According to r²SCAN, PbZrS₃ (space group Pnma) has an entropy of lattice vibrations at 50 K of 29.5 J/(mol K), an entropy of lattice vibrations at 100 K of 67.5 J/(mol K), an entropy of lattice vibrations at 200 K of 131.0 J/(mol K), an entropy of lattice vibrations at 298 K of 175.0 J/(mol K), an entropy of lattice vibrations at 600 K of 259.0 J/(mol K) and an entropy of lattice vibrations at 1000 K of 322.0 J/(mol K).
According to r²SCAN, La₂Ni₄InGa₃ (space group P-4m2) has a ΔE_hull of 34 meV/atom, a crystal binding energy relative to isolated atoms of 4.26 eV atom⁻¹, an electronic DOS g(EF) of 0.69 per eV per atom, an unenhanced Sommerfeld coefficient γ of 16.3 mJ/(mol K²) and a crystal density of 7.68 g/cm³.
At the r²SCAN level, CuTaNbTe₄ (space group Pm) shows a ΔE_hull of 42 meV/atom, a crystal binding energy relative to isolated atoms of 4.30 eV atom⁻¹, an electronic DOS g(EF) of 0.43 per eV per atom, an unenhanced Sommerfeld coefficient γ of 7.07 mJ/(mol K²), a crystal density of 8.10 g/cm³ and an E_form (SOC) of -0.388 eV atom⁻¹.
According to r²SCAN, SrPtZn₂ (space group R-3m) has a ΔE_hull of 26 meV/atom, a crystal binding energy relative to isolated atoms of 3.21 eV atom⁻¹, an electronic DOS g(EF) of 0.45 per eV per atom, an unenhanced Sommerfeld coefficient γ of 4.24 mJ/(mol K²), a crystal density of 7.81 g/cm³ and an E_form (SOC) of -0.592 eV atom⁻¹.
According to r²SCAN, SrGaSbO (space group P6₃mc) has an entropy of lattice vibrations at 50 K of 16.8 J/(mol K), an entropy of lattice vibrations at 100 K of 48.0 J/(mol K), an entropy of lattice vibrations at 200 K of 98.0 J/(mol K), an entropy of lattice vibrations at 298 K of 132.4 J/(mol K), an entropy of lattice vibrations at 600 K of 198.8 J/(mol K) and an entropy of lattice vibrations at 1000 K of 248.8 J/(mol K).
At the r²SCAN+U level, YMnF₅ (space group C2/c) shows an isochoric molar heat capacity at 50 K of 37.8 J/(mol K), an isochoric molar heat capacity at 100 K of 84.7 J/(mol K), an isochoric molar heat capacity at 200 K of 133.0 J/(mol K), an isochoric molar heat capacity at 298 K of 152.6 J/(mol K), an isochoric molar heat capacity at 600 K of 168.7 J/(mol K) and an isochoric molar heat capacity at 1000 K of 172.2 J/(mol K).
At the r²SCAN+rVV10 level, BaAs₃ (space group C2/m) shows a ΔE_hull of 0.0 meV/atom, a crystal binding energy relative to isolated atoms of 3.65 eV atom⁻¹, an electronic DOS g(EF) of 0.06 per eV per atom, an unenhanced Sommerfeld coefficient γ of 0.56 mJ/(mol K²) and a crystal density of 5.48 g/cm³.
According to r²SCAN, Zr₆ZnTe₂ (space group P-62m) has a ΔE_hull of 0.0 meV/atom, a crystal binding energy relative to isolated atoms of 5.08 eV atom⁻¹, an electronic DOS g(EF) of 0.41 per eV per atom, an unenhanced Sommerfeld coefficient γ of 8.64 mJ/(mol K²), a crystal density of 7.34 g/cm³ and an E_form (SOC) of -0.611 eV atom⁻¹.
According to r²SCAN+rVV10, a-IGZO (In:Ga:Zn = 47:37:16) (remark: a learned potential made the glass) has a vibrational entropy at 300 K of 2.60 k_B per atom and a ZPE of 63.6 meV/atom.
According to a learned potential, harmonic, at constant volume, without any electrons' part, on a structure that the potential relaxed and DFT didn't, ZnHfTa₂O₈ (space group C2/c) has a harmonic heat capacity at 298 K by a learned potential of 224 J/(mol K).
According to r²SCAN+rVV10, La₆Bi₃SbTe₂ (space group C2/m) has a ΔE_hull of 6 meV/atom, a crystal binding energy relative to isolated atoms of 4.95 eV atom⁻¹, an electronic DOS g(EF) of 0.38 per eV per atom, an unenhanced Sommerfeld coefficient γ of 10.8 mJ/(mol K²), a crystal density of 7.22 g/cm³ and an E_form (SOC) of -1.537 eV atom⁻¹.
In experiments on URh2Ge2 (phase not stated), the Sommerfeld coefficient is 305 mJ/(mol K²). At the r²SCAN level, URh₂Ge₂ (space group P4/nmm) shows a ΔE_hull of 7 meV/atom, a crystal binding energy relative to isolated atoms of 5.53 eV atom⁻¹, an electronic DOS g(EF) of 0.68 per eV per atom, an unenhanced Sommerfeld coefficient γ of 7.95 mJ/(mol K²), a crystal density of 10.98 g/cm³ and an E_form (SOC) of -0.707 eV atom⁻¹.
At the r²SCAN level, BaVO₃Cl (space group Pnma) shows an entropy of lattice vibrations at 50 K of 16.8 J/(mol K), an entropy of lattice vibrations at 100 K of 50.4 J/(mol K), an entropy of lattice vibrations at 200 K of 108.0 J/(mol K), an entropy of lattice vibrations at 298 K of 152.4 J/(mol K), an entropy of lattice vibrations at 600 K of 243.0 J/(mol K) and an entropy of lattice vibrations at 1000 K of 316.2 J/(mol K).
According to r²SCAN, Pd₂PtAl₂ (space group Cmc2₁) has a ΔE_hull of 74 meV/atom, a crystal binding energy relative to isolated atoms of 5.08 eV atom⁻¹, an electronic DOS g(EF) of 0.30 per eV per atom, an unenhanced Sommerfeld coefficient γ of 3.50 mJ/(mol K²), a crystal density of 10.43 g/cm³ and an E_form (SOC) of -0.854 eV atom⁻¹.
According to r²SCAN, Cu2InSn2 (space group C2/c) has a ΔE_hull of 100 meV/atom, a crystal binding energy relative to isolated atoms of 3.27 eV atom⁻¹, an electronic DOS g(EF) of 0.30 per eV per atom, an unenhanced Sommerfeld coefficient γ of 3.55 mJ/(mol K²), a crystal density of 7.60 g/cm³ and an E_form (SOC) of 0.076 eV atom⁻¹.
According to r²SCAN, CoPtBe₂ (space group Fm-3m) has a ΔE_hull of 0.0 meV/atom, a crystal binding energy relative to isolated atoms of 5.06 eV atom⁻¹, an electronic DOS g(EF) of 0.22 per eV per atom, an unenhanced Sommerfeld coefficient γ of 2.08 mJ/(mol K²), a crystal density of 11.23 g/cm³ and an E_form (SOC) of -0.555 eV atom⁻¹.